First-principles data

crystal, symmetry, functional, shortest wavelength at which a waveguide's dispersion is anomalous [nm]
Zn2Be3Si5N10, Pc, "MPB, on r2SCAN with the gap of HSE06", 494